First-principles data

Calculations on AuGe2Te2 [C2/c] with r2SCAN+rVV10 yield an interband ε2 at 0.5 eV of 36, an interband ε2 at 0.75 eV of 28, an interband ε2 at 1 eV of 22, an interband ε2 at 1.25 eV of 20, an interband ε2 at 1.5 eV of 19 and an interband ε2 at 2 eV of 21.
Calculations on MnW4Nb5 [#123] with r²SCAN yield an interband ε2 at 3 eV of 20 and an interband ε2 at 5 eV of 21.
With r²SCAN, we obtain for La2CaSi6 [#191] an interband ε2 at 0.5 eV of 83, an interband ε2 at 0.75 eV of 51, an interband ε2 at 1 eV of 38, an interband ε2 at 1.25 eV of 34, an interband ε2 at 1.5 eV of 19 and an interband ε2 at 2 eV of 10.
Calculations on Sn2CuPdMg2Li2 [#115] with r²SCAN yield an interband ε2 at 0.5 eV of 62, an interband ε2 at 0.75 eV of 16, an interband ε2 at 1 eV of 5.3, an interband ε2 at 1.25 eV of 3.3, an interband ε2 at 1.5 eV of 3.2 and an interband ε2 at 2 eV of 7.2.
With r²SCAN, we obtain for Ga2In2Sr [#139] an interband ε2 at 0.5 eV of 52, an interband ε2 at 0.75 eV of 37, an interband ε2 at 1 eV of 17, an interband ε2 at 1.25 eV of 20, an interband ε2 at 1.5 eV of 25 and an interband ε2 at 2 eV of 20.
Calculations on AgCu3 [#12] with r²SCAN yield an interband ε2 at 0.5 eV of 27, an interband ε2 at 0.75 eV of 6.6, an interband ε2 at 1 eV of 2.5, an interband ε2 at 1.25 eV of 1.2, an interband ε2 at 1.5 eV of 0.74 and an interband ε2 at 2 eV of 5.6.
With r²SCAN, we obtain for ZnCuNb [#107] an interband ε2 at 0.5 eV of 112, an interband ε2 at 0.75 eV of 51, an interband ε2 at 1 eV of 26, an interband ε2 at 1.25 eV of 17, an interband ε2 at 1.5 eV of 13 and an interband ε2 at 2 eV of 9.9.
Calculations on Sr3Ag2As4 [C2/m] with r2SCAN+rVV10 yield an interband ε2 at 0.5 eV of 38, an interband ε2 at 0.75 eV of 22, an interband ε2 at 1 eV of 13, an interband ε2 at 1.25 eV of 11, an interband ε2 at 1.5 eV of 9.2 and an interband ε2 at 2 eV of 8.9.
Calculations on Ga4Pd3MgCa2 [#115] with r²SCAN yield an interband ε2 at 0.5 eV of 106, an interband ε2 at 0.75 eV of 47, an interband ε2 at 1 eV of 31, an interband ε2 at 1.25 eV of 25, an interband ε2 at 1.5 eV of 15 and an interband ε2 at 2 eV of 7.2.
With r²SCAN, we obtain for AgPd9Ti2 [#123] an interband ε2 at 0.5 eV of 40, an interband ε2 at 0.75 eV of 32, an interband ε2 at 1 eV of 24, an interband ε2 at 1.25 eV of 33, an interband ε2 at 1.5 eV of 49 and an interband ε2 at 2 eV of 35.
With r²SCAN, we obtain for AuSrGe [#47] an interband ε2 at 0.5 eV of 19, an interband ε2 at 0.75 eV of 13, an interband ε2 at 1 eV of 14, an interband ε2 at 1.25 eV of 19, an interband ε2 at 1.5 eV of 17 and an interband ε2 at 2 eV of 14.
Calculations on MgPd5Si [P4/mmm] with r²SCAN yield an interband ε2 at 0.5 eV of 57, an interband ε2 at 0.75 eV of 32, an interband ε2 at 1 eV of 21, an interband ε2 at 1.25 eV of 19, an interband ε2 at 1.5 eV of 19 and an interband ε2 at 2 eV of 21.
Calculations on AlPt9Nb2 [#123] with r²SCAN yield an interband ε2 at 0.5 eV of 35, an interband ε2 at 0.75 eV of 32, an interband ε2 at 1 eV of 47, an interband ε2 at 1.25 eV of 36, an interband ε2 at 1.5 eV of 29 and an interband ε2 at 2 eV of 32.
With r²SCAN, we obtain for CrCa3N3 [#176] an interband ε2 at 3 eV of 2.4 and an interband ε2 at 5 eV of 7.5.
With r²SCAN, we obtain for Sn3Ir2Sc3 [#189] an interband ε2 at 0.5 eV of 48, an interband ε2 at 0.75 eV of 69, an interband ε2 at 1 eV of 54, an interband ε2 at 1.25 eV of 48, an interband ε2 at 1.5 eV of 26 and an interband ε2 at 2 eV of 17.
Calculations on Ga2CuIr4Sc [#123] with r²SCAN yield an interband ε2 at 3 eV of 19 and an interband ε2 at 5 eV of 13.
With r²SCAN, we obtain for Al2GaCu2 [#59] an interband ε2 at 0.5 eV of 29, an interband ε2 at 0.75 eV of 25, an interband ε2 at 1 eV of 30, an interband ε2 at 1.25 eV of 32, an interband ε2 at 1.5 eV of 29 and an interband ε2 at 2 eV of 33.
With r²SCAN, we obtain for Rh2YEuB2N2 [#99] an interband ε2 at 3 eV of 9.4 and an interband ε2 at 5 eV of 5.6.
With r²SCAN, we obtain for SnPtNi4 [#191] an interband ε2 at 3 eV of 8.9 and an interband ε2 at 5 eV of 7.1.
Calculations on InTaI6 [C2/m] with r2SCAN+rVV10 yield an interband ε2 at 0.5 eV of 19, an interband ε2 at 0.75 eV of 5.0, an interband ε2 at 1 eV of 1.3, an interband ε2 at 1.25 eV of 0.56, an interband ε2 at 1.5 eV of 0.56 and an interband ε2 at 2 eV of 7.0.
With r2SCAN+rVV10, we obtain for IrLaI [#164] an interband ε2 at 3 eV of 12 and an interband ε2 at 5 eV of 7.7.
Calculations on FeMn2V3 [#123] with r²SCAN yield an interband ε2 at 3 eV of 22 and an interband ε2 at 5 eV of 9.3.
With r²SCAN, we obtain for Zr2HfSe4 [#12] an interband ε2 at 0.5 eV of 39, an interband ε2 at 0.75 eV of 24, an interband ε2 at 1 eV of 18, an interband ε2 at 1.25 eV of 21, an interband ε2 at 1.5 eV of 12 and an interband ε2 at 2 eV of 5.4.
With r²SCAN, we obtain for Ga3CuZr2 [#69] an interband ε2 at 3 eV of 16 and an interband ε2 at 5 eV of 12.